Formula; Symmetry; Case; Theory; Result
monoclinic InPaO4; C2/c, monoclinic; -; r²SCAN; bulk modulus B 178 GPa
trigonal HgNp2I6; P-31m, trigonal; -; r2SCAN+rVV10 shifted to the HSE06 gap; "calculated onset–gap separation (E_onset − E_gap) 0.25 eV; photon energy at which the direct absorption coefficient reaches 10 μm⁻¹ 3.61 eV; optical absorption coefficient for vertical transitions at a wavelength of 589 nm 0.00 per μm; ideal PCE at 0.5 μm absorber thickness (direct transitions only) 6.9 %"
rhombohedral Hf2GaC; R3m, rhombohedral; -; r²SCAN; "shear elastic modulus 104 GPa; elastic modulus (E) 252 GPa; Poisson ratio (ν) 0.21; mass density 11.2 g cm⁻³; hydrostatic bulk modulus 146 GPa; universal anisotropy index (5G_V/GR + KV/KR − 6) 0.08"
hexagonal ScZnIn; P63mc, hexagonal; -; r²SCAN; "shortest Zn–In bond length 2.66 angstrom; shortest Sc–Zn bond length 2.90 angstrom"
orthorhombic PrCoGa; Pnma, orthorhombic; (100) facet, top layer Pr, then Co; r²SCAN; WF 2.5 eV
hexagonal NpB2; P6/mmm, hexagonal; -; r²SCAN; "ε″ (interband, 0.5 eV) 53; ε″ (interband, 0.75 eV) 38; ε″ (interband, 1 eV) 36; ε″ (interband, 1.25 eV) 35; ε″ (interband, 1.5 eV) 27; ε″ (interband, 2 eV) 26"
monoclinic FeRhAs; P21/m, monoclinic; -; r2SCAN+SOC; m_orb(Rh) for M ∥ b 0.006 Bohr magnetons
Rh2GeAs; P21/m; -; r²SCAN; maximum ρλ over the transport axes 65.0 ×10⁻¹⁶ Ω m²